First-principles data

## TiW3C2Ge2 (space group P3m1), on the lattice of Nb3TiC2Ge2
r²SCAN results
density of electronic states g(E) within roughly 0.2 eV on either side of the Fermi level: 0.382 states/eV per atom
G_VRH: 70.04 GPa
VRH Young's modulus: 183.1 GPa
single-crystal elastic constant C11: 242.8 GPa
single-crystal elastic constant C12: 117.3 GPa
single-crystal elastic constant C13: 119.1 GPa

## cobalt uranium nitride (Co2UN2) (space group I4_1/amd)
r²SCAN results
ΔEf: -0.5 eV atom⁻¹

## molybdenum oxide (MoO2) (space group Pa-3), +1.2% shear strain between [001] and [110]
SevenNet-l3i5 (machine-learned potential) results
total energy per atom referenced to zero strain: 0.411 meV per atom
shear stress: 0.955 GPa

## MgAgAs-type PtTiGe, +1.5% uniaxial strain along [110]
PET-OMAD-S (machine-learned potential) results
total energy per atom referenced to zero strain: 2.055 meV per atom
axial stress under uniaxial loading (tensile positive): 2.566 GPa

## Ca2GeB2O7 (space group P-421m)
r²SCAN results
electron Fröhlich parameter αe: 2.29
polaron binding energy E_pol (electron): 184 meV
electron polaron effective mass: 0.93 mₑ
average LO phonon energy: 78 meV

## amorphous 68.8HfO2·25Y2O3·6.2BaO
r2SCAN+rVV10 results
remark: a learned potential made the glass
mass density ρm: 7.544 g/cc
modulus of elasticity in tension: 122.910 GPa
⟨CN_cation⟩: 6.444
avg. bond length: 2.228 Å
E_form: -3.775 eV atom⁻¹

## ReO3-type AlF3, holes
HSE06 + SOC results
Seebeck coefficient α for a doping density of 1e+18/cm³ at room temperature: 797 uV/K
Seebeck coefficient α for a doping density of 1e+19/cm³ at room temperature: 598 uV/K
Seebeck coefficient α for a doping density of 1e+20/cm³ at room temperature: 400 uV/K
Seebeck coefficient α for a doping density of 1e+21/cm³ at room temperature: 204 uV/K

## In4PAsN2 (space group P-42m)
SG4 results
ΔEf: 0.1 eV atom⁻¹

## Hf3GeO8 (space group I-42m), niobium atom occupying a hafnium lattice site, site 4d at 0 0.5 0.25
HSE06 results
E(+1/0) - E_VBM: 3.77 eV
E_CBM - E(+1/0): 2.62 eV
E(0/−1) - E_VBM: 4.42 eV
E_CBM - E(0/−1): 1.97 eV

## sodium rhodium oxide (Na2Rh3O6) (space group C2/m)
HSE06 results
magnitude of the largest Rh magnetic moment within atomic spheres: 0.36 Bohr magnetons

## zirconium copper phosphide (ZrCuP) (space group P4/nmm)
r²SCAN results
magnitude of the Cu quadrupole coupling constant: 2.02 MHz
highest-frequency Cu NQR line: 1.01 MHz
EFG Vzz (P): 3.30 ×10²¹ V/m²
P quadrupolar asymmetry parameter ηQ: 0.00

## nickel platinum germanide (Ni6Pt2Ge) (space group C2/m)
r²SCAN results
nickel 3d density of states at the Fermi energy per eV per nickel atom: 1.02
platinum 5d density of states at the Fermi energy per eV per platinum atom: 0.57
germanium 4s density of states at the Fermi energy per eV per germanium atom: 0.068
germanium 4p density of states at the Fermi energy per eV per germanium atom: 0.21

## stillwellite-type LaSiBO5 (space group P3_1), beryllium atom occupying a boron lattice site, in the growth that favours it most
r2SCAN with HSE06 band edges results
charge-state +1 formation energy (EF at the VB maximum): 0.55 eV
charge-state 0 formation energy (EF at the VB maximum): 0.96 eV
charge-state -1 formation energy (EF at the VB maximum): 2.58 eV

## lanthanum yttrium selenide (LaYSe3) (space group Pmmn)
r2SCAN+rVV10 results
conduction-band density-of-states effective mass: 0.44 mₑ
conduction band effective density of states Nc at room temperature: 7.3e+18 per cm³
E_CB2 − E_CB1: 0.74 eV
mh: 0.55 mₑ
density of states effective mass of holes: 2.2 mₑ
valence band effective density of states Nv at room temperature: 8.2e+19 per cm³

## scandium cobalt iridium boride (ScCo2IrB) (space group P4/mmm)
r²SCAN results
ΔEf: -0.5 eV atom⁻¹

## Zr-Co-Cu compound Zr2CoCu (space group Fm-3m)
r²SCAN results
R at λ = 450 nm: 41 %
R at λ = 550 nm: 45 %
R at λ = 633 nm: 49 %
R at λ = 650 nm: 51 %